Simulation summary

crystal & space group & case & method & remark & result \\
\hline
BaYCuFeO$_5$ & P4mm & - & GW (G0W0 from HSE06) & - & renormalisation factor Z at the valence-band maximum 0.77; renormalisation factor Z at the conduction-band minimum 0.75 \\
K2Co2PdSe4 & Fmmm & - & DFT-HSE06 & - & theoretical minimum direct band gap 1.77 eV \\
NaInO$_2$ (sodium indate) & R-3m & - & r²SCAN+rVV10 & - & formation enthalpy -1.93 eV per atom \\
NaSnO(AsO4) & C2/c & - & DFT-HSE06 & - & theoretical minimum direct band gap 4.17 eV; theoretical band gap including spin-orbit coupling 4.17 eV; theoretical lowest direct bandgap including spin-orbit interaction 4.17 eV \\
non-crystalline Si$_{0.81}$B$_{0.19}$O$_{1.739}$N$_{0.111}$ & - & - & r²SCAN+rVV10 & a learned potential made the glass & amorphous limit of thermal conductivity (Cahill–Pohl) at 300 K 1.0 W/(m·K); high-temperature amorphous limit of thermal conductivity (Cahill–Pohl) 1.2 W/(m·K); longitudinal sound velocity 5.55 km/s; transverse sound speed c$_T$ 3.37 km/s \\
Ba3SrNi2 & C2/m & - & r²SCAN+rVV10 & - & Bader volume averaged over Ba sites 47.8 Å³; Bader volume averaged over Sr sites 44.5 Å³; Bader volume averaged over Ni sites 29.6 Å³ \\
Hf$_4$NiSi & P4/mcc & - & DFT-r2SCAN & - & J$_s$ 0.045 T; spin polarization at the Fermi level -9 % \\
ScZr$_3$N & Pm-3m & - & DFT-r2SCAN & - & theoretical bandgap 0.00 eV \\
Ti$_2$Co$_2$Zn & P4/mbm & - & DFT-r2SCAN & - & optical absorption per unit volume of a small spherical particle in water between 400 and 700 nm 11 μm²/μm³; optical absorption per unit volume of a small spherical particle in water between 700 and 1350 nm 4.6 μm²/μm³ \\
MnSe$_2$O$_5$ & C2/c & - & r²SCAN+U & - & antiferromagnetic ordering temperature 7.1 K; magnetic ordering temperature in the mean-field approximation 11 K; asymptotic Curie temperature -9.0 K; magnon bandwidth W 1.3 meV; spin-wave velocity v$_{sw}$ (maximum) 0.87 km/s; lowest magnon propagation speed 0.12 km/s \\
YSc3Se6 & P21/m & Y vacancy, in the growth that favours it most & r²SCAN with HSE06 band edges & - & defect formation energy E^f for a mid-gap Fermi level 0.55 eV \\
V$_3$CrAl & C2/m & - & DFT-r2SCAN & - & mean atomic volume 13.7 Å^3/atom \\